Crystal, Space group, Case, Functional, Result
SnTe, #221, under 2 GPa, MS2, density of electronic states g(E) within roughly 0.2 eV on either side of the Fermi level 0.684 states/eV per atom; mean carrier speed at the Fermi energy 8.306 10⁵ m/s
Ba2AgAuAs2, #187, -, PBEsol+D3(BJ), density of electronic states g(E) within roughly 0.2 eV on either side of the Fermi level 0.049 states/eV per atom